First-principles data

According to PET-MAD-S 1.6 (machine-learned potential), SnSiC2 (Imm2) has a unit-cell volume of 217.3 Å³ and a number of formula units Z of 4.

According to LDA, LaYI6 (R3) has a unit-cell volume (hexagonal axes) of 986.1 Å³ and a number of atoms in the cell of 24.

According to PBEsol, Rh5Ni (P4/mmm) has a unit-cell volume (6 atoms) of 78.04 Å³ and a volume per atom of 13.01 Å³.

At the r2SCAN level, LaNi2In (Pmma) shows a unit-cell volume (Z = 2) of 154.6 Å³ and a volume per atom of 19.33 Å³.

At the HSE06 level, SrTeO4 (P2/c) shows a unit-cell volume of 175.3 Å³ and a number of formula units Z of 2.

At the MS1 level, NaAlSnSe4 (I-4) shows a unit-cell volume of 426.3 Å³ and a number of formula units Z of 2.

At the SevenNet-0 (machine-learned potential) level, Hf2RhZn (P4/mmm) shows a unit-cell volume (4 atoms) of 71.14 Å³ and a volume per atom of 17.79 Å³.

At the vdW-DF3-opt2 level, hcp Ho (P63/mmc) shows a unit-cell volume (2 atoms) of 59.72 Å³ and a volume per atom of 29.86 Å³.

According to PBEsol, RhSi (Pnma) has a unit-cell volume (Z = 4) of 107.9 Å³ and a volume per atom of 13.49 Å³.

At the PET-OMAD-S (machine-learned potential) level, B20 PtAl (P2_13) shows a unit-cell volume (8 atoms) of 115.2 Å³.

At the r²SCAN+rVV10 level, PbTe2 (Pa-3) shows a unit-cell volume of 453.6 Å³ and a number of formula units Z of 4.

According to PBEsol, Y2Cr2C3 (C2/m) has a unit-cell volume of 183.0 Å³ and a number of atoms in the cell of 14.

According to AM05, Sr3CaS4 (Pm-3m) has a unit-cell volume of 207.5 Å³, a number of formula units Z of 1 and a volume per atom of 25.93 Å³.

At the MACE-MPA-0 (machine-learned potential) level, CaY2TiO6 (R3) shows a unit-cell volume (hexagonal axes, Z = 3) of 408.2 Å³.

At the r2SCAN level, ScCu2P2 (P-3m1) shows a unit-cell volume of 77.00 Å³ and a number of atoms in the cell of 5.

According to r²SCAN+rVV10, Ba4PdN2Br (R-3m) has a unit-cell volume (hexagonal axes, Z = 3) of 649.2 Å³.

According to r²SCAN+D3(BJ), HgGaTeI (P3m1) has a unit-cell volume (Z = 1) of 133.3 Å³.

According to r²SCAN+U, Ba2Mn(AsO4)2 (P-1) has a unit-cell volume (Z = 1) of 207.6 Å³.

According to PBEsol, V2Ta3Mo2C7 (R3m) has a unit-cell volume (hexagonal axes, 42 atoms) of 425.9 Å³.

At the PBE level, B2 NiGa (Pm-3m) shows a unit-cell volume of 24.91 Å³ and a number of atoms in the cell of 2.

According to r2SCAN, Ca6IrZn (Amm2) has a unit-cell volume (Z = 2) of 506.7 Å³.

According to PET-OMat-S (machine-learned potential), AlYSn2 (I4/mmm) has a unit-cell volume (8 atoms) of 190.9 Å³.

According to MACE-MPA-0 (machine-learned potential), Ba3BeN2O (P4/mmm) has a unit-cell volume (Z = 1) of 146.4 Å³.

According to LDA, Cu2ZrSn (P63/mmc) has a unit-cell volume of 127.8 Å³, a number of atoms in the cell of 8 and a volume per atom of 15.98 Å³.